First-principles data

| crystal | symmetry | case | functional | remark | result | lab value |
|---|---|---|---|---|---|---|
| ScTm3Te6 | C2/m, No. 12 | - | r2SCAN | 4f levels left out | theoretical min. direct gap 1.33 eV | - |
| CdYKAs2 | Cmc2_1, No. 36 | - | PBEsol | - | calculated density 4.970 g/cm³; mean NN distance 2.849 Å; lattice parameter a 4.124 Å; lattice constant b 15.02 Å; c 8.417 Å; average nearest-neighbor distance around K (CN = 17) 3.734 Å | - |
| PaNiSi | P-6m2 | - | r2SCAN | - | theoretical band-gap energy 0.00 eV | - |
| β-diniobium nitride | - | - | r2SCAN | - | shear modulus 134.5 GPa; Young's modulus 346 GPa | - |
| rock-salt lead selenide | - | +4.5% strain applied along the [001] axis | SCAN | - | theoretical min. direct gap 0.613 eV | unstrained PbSe (rocksalt, Fm-3m): smallest direct gap = 0.29 eV (300 K, direct) |
| ThOsC6N6 | P312, No. 149 | - | r²SCAN+rVV10 | - | magnetic moment 0.00 μB per atom | - |
| RbVO3 | Pbcm | - | r2SCAN | - | compression modulus 29 GPa | bulk modulus = 42.9 GPa (single crystal, isothermal, linear P-V fit, single-crystal XRD) |
| VNi2 | Immm | on the lattice of VPt2 | LDA | - | density of states within about 0.2 eV of the Fermi energy 1.129 states/eV per atom; mean magnitude of the group velocity on the Fermi surface 2.775 10⁵ m/s | - |
| GaAuS2 | C222, No. 21 | - | PBE | - | theoretical band-gap energy 0.00 eV | - |
| Ta2Se5 | Cmmm, No. 65 | P = 1.5 GPa | PBE | - | theoretical band-gap energy 0.00 eV | - |
| Th3O4Br4 | C2/m, No. 12 | - | HSE06 | - | theoretical band-gap energy 5.40 eV | - |
| GaSc2MnO6 | P-6m2, No. 187 | - | r2SCAN | - | maximum on-site magnetic moment 3.08 μB; Js 0.00 T | - |